Computed values

r²SCAN+rVV10 predicts that orthorhombic GdUTe6 [Amm2] has an energy per unit area required to peel a layer from the bulk of 23.6 meV/Å^2.

r²SCAN gives rhombohedral Cu3Mg2SbO6 [R-3c] a high-frequency edge of the phonon DOS of 774 cm^-1, a highest longitudinal-optic mode frequency at the Brillouin zone centre of 774 cm^-1, a DOS-weighted average phonon frequency ωav of 359 cm^-1, a Debye temp. (from avg. phonon frequency) of 689 K, a width of the widest forbidden frequency range between phonon bands of 39 cm^-1 and a zero-point vibrational energy of 66.8 meV per atom.

r²SCAN+U predicts that TlCrWO6 [P312] has a CBM effective mass of 0.87 m₀.

r²SCAN+rVV10 predicts that orthorhombic BaHo2Te4 [Pnma] has a hole effective mass along the a axis of 0.24 m₀, a hole effective mass along the c axis of 0.91 m₀ and a mh* (∥ b) of 1.5 m₀.

r²SCAN+rVV10 gives α-W(110) on a titanium carbide (100) substrate an ideal work of separation (W_sep) of 4.49 J m-2, a shortest nearest-neighbour distance across the interface of 2.13 angstrom and a CPD of 0.388 eV.

r²SCAN gives a (11-20)-oriented rhombohedral Ba3LaIrO6 surface [R-3c] (2 Ba termination above 2 O) a specific surface energy of 0.77 J m-2.

r²SCAN gives orthorhombic Y6Mn2In [Immm] an Y 4d orbital occupancy per atom of 2.1, an occupied Y 4d band center relative to the Fermi level of -1.22 eV, a Mn 3d orbital occupancy per atom of 5.6, an occupied Mn 3d band center relative to the Fermi level of -2.92 eV, an In 5s orbital occupancy per atom of 1.2 and an occupied In 5s band center relative to the Fermi level of -5.64 eV.

r²SCAN gives tetragonal Nb4Co4Si7 [I4/mmm] a density of states at the Fermi level of 0.50 per eV per atom.

v2-sregTM predicts that orthorhombic Fe3CoPtNi7 [Pmmm] has a D(E) averaged from about 0.4 eV below to about 0.4 eV above EF of 0.720 states/eV per atom, a spin polarization near the Fermi level of -55.90 % and a max. atomic spin moment ms of 2.972 Bohr magnetons.

HSE predicts that a substitutional F impurity at the S site in monoclinic LaCuS2 [P21/c] (site 4e at 0.09 0.73 0.5) (remark: further charges may be stable) has a donor level (+/0) above Ev of 2.17 eV and a donor level (+/0) below Ec of 0.02 eV.

r²SCAN+U predicts that triclinic MnP2O7 [P-1] (at 600 K) has a lattice contribution to the thermal conductivity of 4.0 W/m·K, a kL (no isotope scattering) of 4.0 W/m·K, a lattice thermal conductivity of a polycrystal with 100 nm grains of 3.4 W/m·K, a thermal diffusivity α (lattice only) of 1.3 mm²/s, a constant-volume volumetric heat capacity ρc_v of 2.97 MJ/(m³ K) and an anharmonic phonon linewidth as a percentage of phonon frequency (weighted by heat capacity) of 2.6.

r²SCAN predicts that wurtzite LiBr [P63mc] has a Pugh ratio (K/G) of 2.90, a P-wave velocity VP of 3.26 km/s, a transverse acoustic velocity of 1.59 km/s, an average elastic wave velocity vm of 1.78 km/s, a ΘD of 181 K and a minimum lattice thermal conductivity of 0.42 W/m·K. Experimentally, LiBr (NaCl structure, Fm-3m) has a longitudinal speed of sound of 3.622 km/s (polycrystal, derived from elastic constants and density, VRH average). Experimentally, LiBr (NaCl type, Fm-3m) has a Debye temperature of 267 K (diffraction, from X-ray Debye-Waller factors). Experimentally, LiBr (rock salt, Fm-3m) has a transverse speed of sound of 2.059 km/s (300 K, Hill average of single-crystal elastic constants, ultrasonic pulse).

r²SCAN predicts that trigonal RaSrNb4N8 [P-31m] has a density of 5.51 g/cc, a formation energy ΔEcp relative to the most competing phases of -55 meV per atom and an E_coh of 6.03 eV per atom.

HSE12 gives a neutral H interstitial in Nb2MoGa2 [P4/mbm] (30-atom cell) a D(E) averaged from about 0.4 eV below to about 0.4 eV above EF of 0.300 states/eV per atom.

r²SCAN + spin-orbit coupling predicts that hole carriers in chalcopyrite CuInSe2 (remark: The undoped crystal's own electrons and holes change the coefficient by 10 μV/K or more up to 10¹⁹ per cm³ at 300 K, up to 10²⁰ at 600 K and up to 10²⁰ at 900 K, and the second set's often at heavier doping and lower temperature too. Those values, of which some even have their sign reversed, hang on the gap, and on giving electrons and holes the same relaxation time. r2SCAN can close a real gap) has a thermopower at 900 K for a doping level of 1e+18 cm⁻³ of -54 μV K⁻¹, a thermopower at 900 K for a doping level of 1e+19 cm⁻³ of -15 μV K⁻¹, a thermopower at 900 K for a doping level of 1e+20 cm⁻³ of 233 μV K⁻¹ and a thermopower at 900 K for a doping level of 1e+21 cm⁻³ of 158 μV K⁻¹.

r²SCAN+U+rVV10 predicts that KMn2PdBr8 [P-1] has an E_form of -1.00 eV per atom.